r2SCAN + spin-orbit coupling predicts that conduction-band electrons in S3SiTl2 (P-1) has a peak τ-scaled power factor σS²/τ at 300 K of 15 ×10¹⁰ W/(m K² s), a peak τ-scaled power factor σS²/τ at 600 K of 30 ×10¹⁰ W/(m K² s) and a peak τ-scaled power factor σS²/τ at 900 K of 39 ×10¹⁰ W/(m K² s).

HSE06 + spin-orbit coupling gives electrons in Al2TeS2 (I41md) a peak τ-scaled power factor σS²/τ at 300 K of 20 ×10¹⁰ W/(m K² s), a peak τ-scaled power factor σS²/τ at 600 K of 42 ×10¹⁰ W/(m K² s) and a peak τ-scaled power factor σS²/τ at 900 K of 54 ×10¹⁰ W/(m K² s).

r2SCAN + spin-orbit coupling predicts that p-type transport in H5PtRb3 (P4/mbm) has a peak τ-scaled power factor σS²/τ at 300 K of 4.2 ×10¹⁰ W/(m K² s) and a peak τ-scaled power factor σS²/τ at 600 K of 8.7 ×10¹⁰ W/(m K² s).

r2SCAN + spin-orbit coupling gives p-type transport in α-quartz BeF2 (remark: The holes are so heavy that they may hop rather than move in bands, which the calculation assumes) a peak τ-scaled power factor σS²/τ at 300 K of 15 ×10¹⁰ W/(m K² s), a peak τ-scaled power factor σS²/τ at 600 K of 15 ×10¹⁰ W/(m K² s) and a peak τ-scaled power factor σS²/τ at 900 K of 15 ×10¹⁰ W/(m K² s).